DFT results

crystal, space group, case, theory, result
LaZn3Ti4O12, Im-3, -, r2SCAN+U, "L* (CIELAB colour) 48; CIE a* -1; CIELAB b* (+ yellow, − blue) -6; C* 6"
Fm-3m ZrN(100) on R-3m RbHoS2(10-11), -, -, r2SCAN+rVV10, d_min (film–substrate) 2.79 Å; interfacial dipole 0.41 eV
Sc3Pd2, P4/mmm, "(101) surface, 12.8 Å film", N12, WF 3.48 eV
CaAl2Se4, I422, -, DFT (PBEsol), wavenumber of the lowest-lying optical phonon at the Brillouin zone centre (negative if imaginary) 58.97 cm⁻¹; mean electronic dielectric constant ε∞ 6.408; static refractive index n(0) averaged over directions 2.531; refractive index difference ne − no 0.208